Ag6ReCl12 (R-3, no. 148)
functional: r2SCAN+rVV10
ΔE_hull: 11 meV atom⁻¹
cohesive energy: 2.97 eV atom⁻¹
D(E_F): 0.42 per eV per atom
bare Sommerfeld coefficient: 18.6 mJ/(mol K²)
theoretical density: 4.80 g cm⁻³
ΔH_f (incl. SOC): -0.718 eV atom⁻¹

SnSb3Se6 (P21/m, no. 11)
functional: r2SCAN+rVV10
ΔE_hull: 59 meV atom⁻¹
cohesive energy: 3.08 eV atom⁻¹
D(E_F): 0.31 per eV per atom
bare Sommerfeld coefficient: 7.4 mJ/(mol K²)
theoretical density: 5.78 g cm⁻³
ΔH_f (incl. SOC): -0.263 eV atom⁻¹